Computed values

Pd$_6$BaAs$_4$ (space group No. 187); DFT-r2SCAN; mean Bader basin volume V$_{Bader}$ of Ba 22.7 Å^3; mean Bader basin volume V$_{Bader}$ of Pd 17.1 Å^3; mean Bader basin volume V$_{Bader}$ of As 17.4 Å^3
La3Rh2PtIn3 (space group P-62m); DFT-r2SCAN; mean Bader basin volume V$_{Bader}$ of La 22.2 Å^3; mean Bader basin volume V$_{Bader}$ of Rh 26.0 Å^3; mean Bader basin volume V$_{Bader}$ of Pt 25.8 Å^3; mean Bader basin volume V$_{Bader}$ of In 22.3 Å^3
NiPdGe2 (space group Pmc21); DFT-r2SCAN; mean Bader basin volume V$_{Bader}$ of Ni 12.1 Å^3; mean Bader basin volume V$_{Bader}$ of Pd 16.8 Å^3; mean Bader basin volume V$_{Bader}$ of Ge 15.0 Å^3
Sc$_3$Ca$_2$Ge$_4$ (space group No. 62); DFT-r2SCAN; mean Bader basin volume V$_{Bader}$ of Ca 14.3 Å^3; mean Bader basin volume V$_{Bader}$ of Sc 12.4 Å^3; mean Bader basin volume V$_{Bader}$ of Ge 32.3 Å^3
HfTlLiCl$_6$ (space group No. 163); r²SCAN+rVV10; mean Bader basin volume V$_{Bader}$ of Li 3.6 Å^3; mean Bader basin volume V$_{Bader}$ of Tl 32.6 Å^3; mean Bader basin volume V$_{Bader}$ of Hf 11.5 Å^3; mean Bader basin volume V$_{Bader}$ of Cl 32.5 Å^3
InSbSe$_3$ (space group No. 36); r²SCAN+rVV10; mean Bader basin volume V$_{Bader}$ of In 17.6 Å^3; mean Bader basin volume V$_{Bader}$ of Sb 21.8 Å^3; mean Bader basin volume V$_{Bader}$ of Se 31.4 Å^3
Fe$_3$Rb$_5$O$_6$ (space group No. 122); r²SCAN+U; mean Bader basin volume V$_{Bader}$ of Rb 25.5 Å^3; mean Bader basin volume V$_{Bader}$ of Fe 14.1 Å^3; mean Bader basin volume V$_{Bader}$ of O 17.9 Å^3
Sc6AuBi2 (space group P-62m); DFT-r2SCAN; mean Bader basin volume V$_{Bader}$ of Sc 14.6 Å^3; mean Bader basin volume V$_{Bader}$ of Au 41.3 Å^3; mean Bader basin volume V$_{Bader}$ of Bi 43.1 Å^3
RhAl6 (space group Cmcm); DFT-r2SCAN; mean Bader basin volume V$_{Bader}$ of Rh 35.2 Å^3; mean Bader basin volume V$_{Bader}$ of Al 12.3 Å^3
La11Co4Ga9 (space group Cmmm); DFT-r2SCAN; mean Bader basin volume V$_{Bader}$ of La 23.9 Å^3; mean Bader basin volume V$_{Bader}$ of Co 18.7 Å^3; mean Bader basin volume V$_{Bader}$ of Ga 26.6 Å^3
SnAgMg$_2$ (space group No. 11); DFT-r2SCAN; mean Bader basin volume V$_{Bader}$ of Mg 7.4 Å^3; mean Bader basin volume V$_{Bader}$ of Ag 32.5 Å^3; mean Bader basin volume V$_{Bader}$ of Sn 37.8 Å^3
Pt$_{15}$Mn$_4$Ti (space group No. 123); DFT-r2SCAN; mean Bader basin volume V$_{Bader}$ of Ti 8.6 Å^3; mean Bader basin volume V$_{Bader}$ of Mn 9.6 Å^3; mean Bader basin volume V$_{Bader}$ of Pt 16.8 Å^3
CuZr$_2$Y (space group No. 99); DFT-r2SCAN; mean Bader basin volume V$_{Bader}$ of Y 19.4 Å^3; mean Bader basin volume V$_{Bader}$ of Zr 23.5 Å^3; mean Bader basin volume V$_{Bader}$ of Cu 22.3 Å^3
ordered SnTa$_{0.5}$Nb$_{0.5}$Te$_2$ (space group No. 187); r²SCAN+rVV10; mean Bader basin volume V$_{Bader}$ of Sn 33.7 Å^3; mean Bader basin volume V$_{Bader}$ of Ta 16.0 Å^3; mean Bader basin volume V$_{Bader}$ of Nb 15.8 Å^3; mean Bader basin volume V$_{Bader}$ of Te 31.3 Å^3
MoVO$_5$ (space group No. 8); r²SCAN+U+rVV10; mean Bader basin volume V$_{Bader}$ of V 7.0 Å^3; mean Bader basin volume V$_{Bader}$ of Mo 9.8 Å^3; mean Bader basin volume V$_{Bader}$ of O 14.3 Å^3
CaLa2Ni9 (space group R-3m); DFT-r2SCAN; mean Bader basin volume V$_{Bader}$ of Ca 12.2 Å^3; mean Bader basin volume V$_{Bader}$ of La 19.5 Å^3; mean Bader basin volume V$_{Bader}$ of Ni 14.0 Å^3
Al$_3$AgCa (space group No. 107); DFT-r2SCAN; mean Bader basin volume V$_{Bader}$ of Ca 14.6 Å^3; mean Bader basin volume V$_{Bader}$ of Ag 31.6 Å^3; mean Bader basin volume V$_{Bader}$ of Al 18.7 Å^3
Ti$_7$Ca$_2$O$_{16}$ (space group No. 148); DFT-r2SCAN; mean Bader basin volume V$_{Bader}$ of Ca 11.3 Å^3; mean Bader basin volume V$_{Bader}$ of Ti 6.9 Å^3; mean Bader basin volume V$_{Bader}$ of O 11.8 Å^3
ZnCoMn$_2$ (space group No. 99); DFT-r2SCAN; mean Bader basin volume V$_{Bader}$ of Mn 12.7 Å^3; mean Bader basin volume V$_{Bader}$ of Co 13.1 Å^3; mean Bader basin volume V$_{Bader}$ of Zn 13.6 Å^3
Y4ScSe5 (space group I4/m); DFT-r2SCAN; mean Bader basin volume V$_{Bader}$ of Y 16.0 Å^3; mean Bader basin volume V$_{Bader}$ of Sc 12.4 Å^3; mean Bader basin volume V$_{Bader}$ of Se 31.2 Å^3
Zn$_4$Fe (space group No. 87); DFT-r2SCAN; mean Bader basin volume V$_{Bader}$ of Fe 13.2 Å^3; mean Bader basin volume V$_{Bader}$ of Zn 13.4 Å^3
Sn$_3$PtMg$_4$ (space group No. 123); DFT-r2SCAN; mean Bader basin volume V$_{Bader}$ of Mg 7.1 Å^3; mean Bader basin volume V$_{Bader}$ of Pt 32.1 Å^3; mean Bader basin volume V$_{Bader}$ of Sn 36.8 Å^3
ScBi$_2$Tl$_3$Se$_6$ (space group No. 12); r²SCAN+rVV10; mean Bader basin volume V$_{Bader}$ of Tl 30.2 Å^3; mean Bader basin volume V$_{Bader}$ of Bi 23.5 Å^3; mean Bader basin volume V$_{Bader}$ of Sc 11.2 Å^3; mean Bader basin volume V$_{Bader}$ of Se 31.7 Å^3
CoTi$_2$B$_2$ (space group No. 65); DFT-r2SCAN; mean Bader basin volume V$_{Bader}$ of Ti 8.9 Å^3; mean Bader basin volume V$_{Bader}$ of Co 15.2 Å^3; mean Bader basin volume V$_{Bader}$ of B 9.6 Å^3
Ru$_2$VTa$_3$ (space group No. 123); DFT-r2SCAN; mean Bader basin volume V$_{Bader}$ of Ta 15.1 Å^3; mean Bader basin volume V$_{Bader}$ of V 11.6 Å^3; mean Bader basin volume V$_{Bader}$ of Ru 18.5 Å^3
Pt$_2$RhRu (space group No. 160); DFT-r2SCAN; mean Bader basin volume V$_{Bader}$ of Ru 13.3 Å^3; mean Bader basin volume V$_{Bader}$ of Rh 13.6 Å^3; mean Bader basin volume V$_{Bader}$ of Pt 15.5 Å^3
Pr2USe5 (space group Pnma); r²SCAN+rVV10; mean Bader basin volume V$_{Bader}$ of Pr 20.2 Å^3; mean Bader basin volume V$_{Bader}$ of U 20.0 Å^3; mean Bader basin volume V$_{Bader}$ of Se 29.4 Å^3
GaLaO$_3$ (space group No. 127); DFT-r2SCAN; mean Bader basin volume V$_{Bader}$ of La 17.4 Å^3; mean Bader basin volume V$_{Bader}$ of Ga 6.5 Å^3; mean Bader basin volume V$_{Bader}$ of O 11.6 Å^3
Tl$_2$LiAsBr$_6$ (space group No. 148); r²SCAN+rVV10; mean Bader basin volume V$_{Bader}$ of Li 3.8 Å^3; mean Bader basin volume V$_{Bader}$ of Tl 31.9 Å^3; mean Bader basin volume V$_{Bader}$ of As 15.4 Å^3; mean Bader basin volume V$_{Bader}$ of Br 34.3 Å^3
W$_2$B$_3$ (space group No. 44); DFT-r2SCAN; mean Bader basin volume V$_{Bader}$ of W 12.4 Å^3; mean Bader basin volume V$_{Bader}$ of B 7.9 Å^3
WLaN$_3$ (space group No. 99); DFT-r2SCAN; mean Bader basin volume V$_{Bader}$ of La 18.4 Å^3; mean Bader basin volume V$_{Bader}$ of W 9.9 Å^3; mean Bader basin volume V$_{Bader}$ of N 13.0 Å^3
LaAu4In3 (space group R-3m); DFT-r2SCAN; mean Bader basin volume V$_{Bader}$ of La 22.0 Å^3; mean Bader basin volume V$_{Bader}$ of Au 25.4 Å^3; mean Bader basin volume V$_{Bader}$ of In 18.7 Å^3